DFT results

We ran DFT (r2SCAN) on RbIO3 [R3m, No. 160] and found that its mean Bader basin volume (Rb) is 26.0 Å³, its mean Bader basin volume (I) is 15.9 Å³ and its mean Bader basin volume (O) is 17.3 Å³.
We ran r²SCAN+rVV10 on C5H10ClNO [P212121] and found that its mean Bader basin volume (C) is 8.2 Å³, its mean Bader basin volume (H) is 6.0 Å³, its mean Bader basin volume (O) is 16.4 Å³, its mean Bader basin volume (N) is 10.9 Å³ and its mean Bader basin volume (Cl) is 34.5 Å³.
When ordered W0.1875Mo0.8125 [Amm2, No. 38] is calculated with DFT (r2SCAN), the mean Bader basin volume (W) is 16.7 Å³ and the mean Bader basin volume (Mo) is 15.4 Å³.
When Pd6Zn2P [P-62m, No. 189] is calculated with DFT (r2SCAN), the mean Bader basin volume (Pd) is 16.0 Å³, the mean Bader basin volume (Zn) is 11.3 Å³ and the mean Bader basin volume (P) is 11.7 Å³.